Calculated properties

| crystal | symmetry | theory | remark | result |
|---|---|---|---|---|
| In4 S4 Se1 Te1 | Cm | HSE06+D3 | - | volume of the conventional unit cell 504.4 Å³; number of atoms in the cell 20 |
| CoIrGe2Si2 | R-3m | r2SCAN+rVV10 | - | volume of the conventional unit cell (hexagonal axes) 266.0 Å³; number of atoms in the cell 18 |
| H6 Mg2 Ru1 | P-3 | DFT (r2SCAN) | - | volume of the conventional unit cell (Z = 1) 97.83 Å³; volume per atom 10.87 Å³ |
| chalcopyrite CdSnSb2 | - | DFT (r2SCAN) | - | volume of the conventional unit cell 560.1 Å³; number of atoms in the cell 16; volume per atom 35.00 Å³ |
| B1 Hf4 N3 | C2/m | DFT (r2SCAN) | - | volume of the conventional unit cell (16 atoms) 194.7 Å³ |
| Hg2 Mg1 Se3 | P63mc | OFR2 | - | volume of the conventional unit cell 336.0 Å³; number of atoms in the cell 12 |
| CBi2 | P-3 | r2SCAN+rVV10 | - | volume of the conventional unit cell 1914 Å³; number of formula units Z 24 |
| Pt2GeBi3 | P21 | DFT (r2SCAN) | - | volume of the conventional unit cell 286.8 Å³; number of atoms in the cell 12; volume per atom 23.90 Å³ |
| La4Ga2SiGe5 | C2 | SevenNet-0 (machine-learned potential) | doubtful: it relaxed to a cell whose proportions differ from the given one's by over 8% | volume of the conventional unit cell 568.6 Å³; number of atoms in the cell 24 |
| Ge2 Hf1 Ru3 Si1 Zr2 | Amm2 | DFT-PBEsol | - | volume of the conventional unit cell (Z = 2) 284.7 Å³; volume per atom 15.82 Å³ |
| Ge1 Mo3 Nb3 Sn1 | R3 | PET-MAD-S 1.6 (machine-learned potential) | - | volume of the conventional unit cell (hexagonal axes) 400.9 Å³; number of atoms in the cell 24 |
| NaCl-type LuS | - | DFT-PBE | - | volume of the conventional unit cell 156.1 Å³; number of formula units Z 4 |
| triclinic CuWO4 | P-1 | DFT-PBEsol | not the ground state | volume of the conventional unit cell 132.7 Å³; number of formula units Z 2; volume per atom 11.06 Å³ |
| NiNbON | P4/nmm | DFT (r2SCAN) | - | volume of the conventional unit cell 75.04 Å³; number of formula units Z 2; volume per atom 9.380 Å³ |
| ordered CdS0.5Te0.5 | R3m | PET-OMAD-S (machine-learned potential) | - | volume of the conventional unit cell (hexagonal axes, 24 atoms) 700.8 Å³ |
| Sb3 Sc4 Te1 | Cmmm | DFT (r2SCAN) | - | volume of the conventional unit cell (Z = 2) 407.0 Å³ |